First-principles data

We ran r²SCAN+rVV10 with HSE06 band edges on BaAgSb (11-20) [P6<sub>3</sub>/mmc]/GeO<sub>2</sub> (100) [P4<sub>2</sub>/mnm] and found that its VBO (BaAgSb − GeO<sub>2</sub>) is 3.93 eV and its CBO (BaAgSb − GeO<sub>2</sub>) is 0.535 eV.
We ran r2SCAN on τ-boride Ni<sub>21</sub>Sn<sub>2</sub>B<sub>6</sub> and found that its d ln M/d ln V is 2.87 and its bulk modulus B is 235 GPa.